Ba$_{6}$Te$_{5}$Se (C2/m, monoclinic), calculated at 600 K | r2SCAN+rVV10 | frequency at 50% cumulative lattice thermal conductivity for 100 nm grains 46 cm-1 | frequency at 90% cumulative lattice thermal conductivity for 100 nm grains 80 cm-1
Ca2MgAl (P4/mmm) | r2SCAN | ω$_{p}$ 4.62 eV | RMS Fermi velocity 6.42 ×10⁵ m/s | electrical resistivity times electron MFP 16.4 ×10⁻¹⁶ Ω m² | plasma frequency along the direction where it is lowest 4.44 eV | largest principal value of ω$_{p}$ 4.70 eV | product of resistivity and electron mean free path along the most favourable axis 15.6 ×10⁻¹⁶ Ω m²
cubic CsFeO$_{2}$, temperature: 300 | PET-OMat, anharmonic (SCPH), at 300 K, on a structure that the potential relaxed and DFT didn't | mean atomic volume at 300 K by SCPH with a machine-learned force field (MLFF) 20.47 Å³/atom
nickel aluminum antimonide (Ni$_{12}$AlSb$_{3}$) (P4/mmm, tetragonal) | r2SCAN | average Ni Bader charge -0.25 e | average Al Bader charge 1.95 e | average Sb Bader charge 0.34 e
Mg-In-Ga compound MgIn$_{8}$Ga$_{2}$ (Cmmm, orthorhombic) | r2SCAN | CIE L* 96 | CIELAB red-green coordinate a* 0.00 | CIELAB b* (+ yellow, − blue) 0.00 | C* 0.00
Y$_{2}$TeS (P6$_{3}$/mmc, hexagonal) | PET-MAD-S 1.6 (machine-learned potential) | stiffness matrix element C44 60.33 GPa | polycrystalline Poisson's ratio ν (Hill average) 0.248 | longitudinal acoustic velocity (polycrystalline average) 4.774 km/s | aggregate shear-wave velocity V$_{S}$ 2.764 km/s | Debye characteristic temperature from elastic data 312.5 K
Fe-Pd compound FePd$_{2}$ (P$\bar{3}$m1, trigonal) | r2SCAN+SOC | orbital moment per Pd atom (M ∥ c) 0.030 Bohr magnetons
C$_{30}$H$_{30}$Er$_{2}$N$_{2}$O$_{16}$ (P$\bar{1}$, triclinic) | r2SCAN+rVV10 | elastic tensor component C$_{44}$ 10.7 GPa | elastic tensor component C$_{55}$ 16.4 GPa | elastic tensor component C$_{66}$ 22.3 GPa | elastic tensor component C$_{14}$ -0.3 GPa | elastic tensor component C$_{15}$ -4.1 GPa | elastic tensor component C$_{16}$ -11.5 GPa
Au$_{6}$GeBi$_{2}$(0001) slab (P$\bar{3}$m1, trigonal), 12.3 Å thick | r2SCAN (remark: doubtful) | DOS near E$_{F}$ (about ±0.2 eV) 0.316 states/eV per atom
Nb-Ir-Pb compound NbIrPb (F$\bar{4}$3m, cubic) | LDA | theoretical E$_{g}$^dir 1.162 eV
Mn$_{2}$IrO$_{4}$(O$_{2}$) (Pm, monoclinic) | r2SCAN+U | largest site-resolved magnetic moment 3.34 Bohr magnetons | saturation magnetization 0.54 T | magnitude of the spin polarisation of the Fermi-level density of states 77 % | energy gain of the FM state over the most stable alternative spin configuration -37 meV per magnetic atom
Rb$_{2}$WI$_{2}$Br$_{4}$ (I4/mmm, tetragonal) | r2SCAN+U+rVV10 | electron density-of-states effective mass 2.4 m_0 | N$_{C}$ (300 K) 9.5e+19 cm^-3 | E(next same-spin CB) − E(lowest CB) 1.04 eV | effective mass of a hole (m*$_{h}$) 2.0 m_0 | m$_{h}$* (DOS) 5.3 m_0 | valence-band effective DOS at 300 K 3.1e+20 cm^-3
aluminum antimonate (Cmcm, orthorhombic) | HSE06 | theoretical E$_{g}$^dir 3.220 eV
copper magnesium oxide (Cu$_{3}$MgO$_{4}$) (Pmm2, orthorhombic) | r2SCAN | E above hull 56 meV atom⁻¹ | cohesive energy 4.36 eV per atom | volumetric mass density 5.80 g/cm3
Sr$_{5}$Bi$_{2}$Te$_{2}$S$_{6}$ (P$\bar{3}$m1, trigonal), calculated at 300 K | r2SCAN+rVV10 | frequency at 50% cumulative lattice thermal conductivity for 100 nm grains 58 cm-1 | frequency at 90% cumulative lattice thermal conductivity for 100 nm grains 147 cm-1
Zr-Nb-Al compound Zr$_{3}$NbAl$_{12}$ (P4mm, tetragonal) | r2SCAN | ε$_{2}$^inter(0.5 eV) 27 | ε$_{2}$^inter(0.75 eV) 23 | ε$_{2}$^inter(1 eV) 29 | ε$_{2}$^inter(1.25 eV) 27 | ε$_{2}$^inter(1.5 eV) 28 | ε$_{2}$^inter(2 eV) 28
Co-Pd compound CoPd$_{7}$ (Fm$\bar{3}$m, cubic), Ag$_{\mathrm{Pd}}$ (next to 2 Co and 10 Pd), substituted fraction x = 1/28 | OFR2 | DOS near E$_{F}$ (about ±0.4 eV) 1.393 states/eV per atom | spin polarization near E$_{F}$ -42.48 % | net μ$_{spin}$ per cell 18.48 Bohr magnetons | maximum site-projected spin moment 2.230 Bohr magnetons
Au-Cu-Ga compound Au$_{3}$Cu$_{3}$Ga$_{2}$ (Pmmm, orthorhombic) | BEEF-vdW | atomic volume 15.7 Å³/atom
Sr-Cu-Ag compound Sr$_{4}$CuAg$_{3}$ (Pmm2, orthorhombic) | r2SCAN | ε$_{2}$^inter(0.5 eV) 24 | ε$_{2}$^inter(0.75 eV) 46 | ε$_{2}$^inter(1 eV) 24 | ε$_{2}$^inter(1.25 eV) 17 | ε$_{2}$^inter(1.5 eV) 12 | ε$_{2}$^inter(2 eV) 9.7
Ca-Au-Bi compound CaAu$_{4}$Bi$_{4}$ (I4/m, tetragonal) | r2SCAN+rVV10 | elastic tensor component C$_{11}$ 69.1 GPa | elastic tensor component C$_{12}$ 35.7 GPa | elastic tensor component C$_{13}$ 52.1 GPa | elastic tensor component C$_{33}$ 97.8 GPa | elastic tensor component C$_{44}$ 4.8 GPa | elastic tensor component C$_{66}$ 14.6 GPa
Fr2LiAlBi2 (Ibam) | r2SCAN+rVV10 | zz component of the Fr electric-field-gradient tensor in its principal axis system -4.64 ×10²¹ V/m² | η$_{Q}$(Fr) 0.55 | zz component of the Li electric-field-gradient tensor in its principal axis system 0.084 ×10²¹ V/m² | η$_{Q}$(Li) 0.42 | absolute value of the nuclear quadrupole coupling constant of lithium 0.081 MHz | highest Li NQR frequency 0.042 MHz
Au-In-Ga compound Au$_{3}$InGa$_{2}$ (P2$_{1}$/m, monoclinic) | r2SCAN | reflectivity for light of wavelength 450 nm 71 % | reflectivity for light of wavelength 550 nm 71 % | reflectivity for light of wavelength 633 nm 73 % | reflectivity for light of wavelength 650 nm 73 %
Fr$_{2}$AsOF$_{5}$ (I4mm, tetragonal), 1.5 GPa | PBEsol | electron effective mass 0.75 m_0
C$_{7}$H$_{6}$ClNO$_{4}$S (P$\bar{1}$, triclinic) | r2SCAN+rVV10 | mean C Bader volume 10.3 Å³ | mean H Bader volume 5.5 Å³ | mean O Bader volume 16.6 Å³ | mean N Bader volume 6.9 Å³ | mean S Bader volume 6.9 Å³ | mean Cl Bader volume 27.6 Å³